DFT results

Compound; Symmetry; Method; Result
Cu3SbTe4; P-43m, no. 215; PET-OMAD-S (machine-learned potential); unit cell volume (8 atoms) 192.5 Å³
PtAl7; P-1, no. 2; EAM (force field); "unit cell volume (8 atoms) 125.6 Å³; volume per atom 15.71 Å³"
TaNb2PO10; P4mm; PBEsol; "unit cell volume 231.8 Å³; number of atoms in the cell 14"
GeC; P4_2/mnm, no. 136; r2SCAN; unit cell volume (8 atoms) 100.0 Å³
GeTe2; P42/mnm; PBE; conventional cell volume (Z = 2) 188.7 Å³
HfVCN; Pmn2_1, no. 31; r2SCAN; unit cell volume (Z = 2) 86.87 Å³
V8W3Al; R3m, no. 160; r2SCAN; cell volume (hexagonal axes, Z = 3) 503.6 Å³
SbOCl; Pnma, no. 62; r2SCAN; "unit-cell volume 299.3 Å³; number of formula units Z 4"
Pb4S2SeTe; I-42m, no. 121; PBEsol; "unit cell volume 615.7 Å³; number of formula units Z 2"
AuMg; R-3m; SevenNet-l3i5 (machine-learned potential); unit cell volume (hexagonal axes, 6 atoms) 108.6 Å³
CaZnIn5; P4/mmm; AM05; "cell volume V 171.0 Å³; number of atoms in the cell 7"
Ca3NAs; P6_3/mmc, no. 194; HSE06; conventional cell volume (10 atoms) 222.2 Å³
RhAuCu4; Pmmm; PBEsol; "cell volume 76.39 Å³; number of formula units Z 1"
WReSe2Te2; P-6m2, no. 187; rev-vdW-DF2; unit cell volume (Z = 1) 134.4 Å³
InGa2Te2; Cm, no. 8; BEEF-vdW; "cell volume 297.2 Å³; number of formula units Z 2"
ZrCuIn2; P4/mmm, no. 123; PBEsol; "volume of the unit cell (Z = 1) 75.53 Å³; volume per atom 18.88 Å³"
BaLa4Mg; P4/mmm; SevenNet-l3i5 (machine-learned potential); "unit cell volume 226.3 Å³; number of formula units Z 1; volume per atom 37.71 Å³"
AgZnBeAlTe4; P222, no. 16; r2SCAN+rVV10; "conventional cell volume (8 atoms) 221.0 Å³; volume per atom 27.63 Å³"
CdBe3S3Se; P3m1; PET-MAD-S 1.6+D3(BJ) (machine-learned potential); "volume of the conventional unit cell (8 atoms) 138.1 Å³; volume per atom 17.27 Å³"
Li5W3O11(OH); P-1, no. 2; r2SCAN; unit-cell volume (42 atoms) 563.2 Å³
Chevrel-phase LaMo6Se8; -; r2SCAN; "cell volume V (hexagonal axes) 958.9 Å³; number of atoms in the cell 45; volume per atom 21.31 Å³"
MnFeNi6; P4/mmm, no. 123; SevenNet-0 (machine-learned potential); "unit-cell volume 89.24 Å³; number of formula units Z 1"
LiY2TeBr5; Pm, no. 6; rev-vdW-DF2; "volume of the unit cell 253.6 Å³; number of atoms in the cell 9"
Ti6Ga2C; P4/mmm, no. 123; HSE06; "unit cell volume 135.1 Å³; number of atoms in the cell 9; volume per atom 15.01 Å³"